Computed values

Calculations on the lithium calcium aluminum nitride LiCaAlN$_{2}$ in P2$_{1}$/c with r²SCAN yield a total spin moment per formula unit of 0.00 μB.
Calculations on the chromium rhodium arsenide CrRhAs in P-62m with PBE yield a total spin moment per formula unit of 0.00 μB.
With LDA, we obtain for 2H-vanadium(IV) telluride (remark: other calculations of this phase find no net moment) a total spin moment per formula unit of 0.80 μB.
With r²SCAN, we obtain for Li7Ti16N24 in Cmmm a total spin moment per formula unit of 0.00 μB.